Calculated properties

Within r2SCAN, monoclinic Hf3ZrPd4Ge4 in #8 (+1% uniaxial strain along [100]) is found to have a maximum first-shell Hf–neighbour separation r_max of 3.351 Å and a strain averaged over the two transverse directions of -0.248 %.